LiSrYS₃ (lithium strontium yttrium sulfide) (C2/m) was studied in r²SCAN, where its shear modulus equals 37 GPa and its Young's modulus equals 92 GPa. V4Si2C (Pbam) was studied in r²SCAN, where its shear modulus equals 125 GPa, its Young's modulus equals 312 GPa, its Poisson ratio equals 0.25, its density equals 5.28 g/cm³, its hydrostatic bulk modulus equals 205 GPa and its universal anisotropy index equals 0.29. NiSiP₂ (P4̄m2) was studied in r²SCAN, where its shear modulus equals 46.7 GPa, its Young's modulus equals 124 GPa, its Poisson ratio equals 0.32, its density equals 3.70 g/cm³, its hydrostatic bulk modulus equals 116 GPa and its universal anisotropy index equals 0.47. ReCoB (rhenium cobalt boride) (Pnma) was studied in r²SCAN, where its shear modulus equals 148 GPa, its Young's modulus equals 393 GPa, its Poisson ratio equals 0.32, its density equals 14.5 g/cm³, its hydrostatic bulk modulus equals 374 GPa and its universal anisotropy index equals 2.1. Experimentally, Co2Si (Pnma) has a Young's modulus of 150 GPa and a density of 7.28 g/cm³ (C37). Within r²SCAN, Co₂Si (cobalt silicide) (Pnma) is found to have a shear modulus of 118 GPa, a Young's modulus of 303 GPa, a Poisson ratio of 0.29, a density of 7.74 g/cm³, a hydrostatic bulk modulus of 235 GPa and a universal anisotropy index of 0.17. Within r2SCAN+U, NiMnAl₂O₆ (nickel manganese aluminum oxide) (R3) is found to have a shear modulus of 138 GPa and a Young's modulus of 346 GPa. CaGa₂SnO₆ (calcium gallium tin oxide) (R3) was studied in r²SCAN, where its shear modulus equals 70.8 GPa, its Young's modulus equals 186 GPa, its Poisson ratio equals 0.31, its density equals 5.86 g/cm³, its hydrostatic bulk modulus equals 161 GPa and its universal anisotropy index equals 0.69. Within r²SCAN, V₃PtN (vanadium platinum nitride) (Pm3̄m) is found to have a shear modulus of 145 GPa, a Young's modulus of 359 GPa, a Poisson ratio of 0.24, a density of 9.82 g/cm³, a hydrostatic bulk modulus of 226 GPa and a universal anisotropy index of 0.08. Within r²SCAN, VPd3Pt3 (P63/m) is found to have a shear modulus of 70.5 GPa, a Young's modulus of 192 GPa, a Poisson ratio of 0.36, a density of 15.4 g/cm³, a hydrostatic bulk modulus of 232 GPa and a universal anisotropy index of 0.27. Within r²SCAN, HfTi₂C (hafnium titanium carbide) (Cmmm) is found to have a shear modulus of 76.4 GPa, a Young's modulus of 194 GPa, a Poisson ratio of 0.27, a density of 7.61 g/cm³, a hydrostatic bulk modulus of 138 GPa and a universal anisotropy index of 0.73. ScGeSi (Cmcm) was studied in r²SCAN, where its shear modulus equals 68 GPa and its Young's modulus equals 162 GPa. In the lab, Zn2Mn3O8 (ordered spinel) shows a density of 5.06 g/cm³ (X-ray density). Zn2Mn3O8 (Pmn21) was studied in r2SCAN+U, where its shear modulus equals 64.5 GPa, its Young's modulus equals 171 GPa, its Poisson ratio equals 0.33, its density equals 5.33 g/cm³, its hydrostatic bulk modulus equals 159 GPa and its universal anisotropy index equals 1.7. Ni₂PtS₄ (nickel platinum sulfide) (Imma) was studied in r²SCAN, where its shear modulus equals 48.0 GPa, its Young's modulus equals 124 GPa, its Poisson ratio equals 0.30, its density equals 6.47 g/cm³, its hydrostatic bulk modulus equals 102 GPa and its universal anisotropy index equals 0.03. Within r²SCAN, KGd₂CuS₄ (potassium gadolinium copper sulfide) (Cmcm) is found to have a shear modulus of 33 GPa and a Young's modulus of 82 GPa. Experimentally, YScO3 (perovskite, Pnma) has a density of 4.931 g/cm³ (from unit-cell volume). YScO3 (Imma) was studied in r²SCAN, where its shear modulus equals 76.8 GPa, its Young's modulus equals 200 GPa, its Poisson ratio equals 0.30, its density equals 4.83 g/cm³, its hydrostatic bulk modulus equals 163 GPa and its universal anisotropy index equals 0.42. Within r2SCAN+rVV10, Rb₂Sr₃Cl₈ (rubidium strontium chloride) (C2/m) is found to have a shear modulus of 5 GPa and a Young's modulus of 13 GPa. Within r²SCAN, Rb₄Nb₉O₁₆ (rubidium niobium oxide) (Cm) is found to have a shear modulus of 62 GPa and a Young's modulus of 157 GPa. Within r²SCAN, Sc₃InO (scandium indium oxide) (Cmcm) is found to have a shear modulus of 67.6 GPa, a Young's modulus of 165 GPa, a Poisson ratio of 0.22, a density of 4.89 g/cm³, a hydrostatic bulk modulus of 98.7 GPa and a universal anisotropy index of 0.12. Within PBEsol, LuFeC₂ (lutetium iron carbide) (Amm2) is found to have a shear modulus of 97 GPa and a Young's modulus of 248 GPa. UNi4Al (F-43m) was studied in r²SCAN, where its shear modulus equals 70.5 GPa, its Young's modulus equals 186 GPa, its Poisson ratio equals 0.32, its density equals 10.3 g/cm³, its hydrostatic bulk modulus equals 174 GPa and its universal anisotropy index equals 0.18. Within r²SCAN, CeUSbN2 (I4mm) is found to have a shear modulus of 47.6 GPa, a Young's modulus of 120 GPa, a Poisson ratio of 0.26, a density of 9.04 g/cm³, a hydrostatic bulk modulus of 79.9 GPa and a universal anisotropy index of 1.3. BaLaPt8B2 (P6/mmm) was studied in r²SCAN, where its shear modulus equals 60.9 GPa, its Young's modulus equals 164 GPa, its Poisson ratio equals 0.34, its density equals 15.1 g/cm³, its hydrostatic bulk modulus equals 175 GPa and its universal anisotropy index equals 0.17. Cs₂NbF₆ (cesium niobium fluoride) (P3̄m1) was studied in r²SCAN, where its shear modulus equals 11.9 GPa, its Young's modulus equals 31.1 GPa, its Poisson ratio equals 0.30, its density equals 4.53 g/cm³, its hydrostatic bulk modulus equals 25.6 GPa and its universal anisotropy index equals 0.34. Within r²SCAN, intermetallic Y₆InAl₂ (Immm) is found to have a shear modulus of 35.2 GPa, a Young's modulus of 86.7 GPa, a Poisson ratio of 0.23, a density of 4.54 g/cm³, a hydrostatic bulk modulus of 53.7 GPa and a universal anisotropy index of 0.21.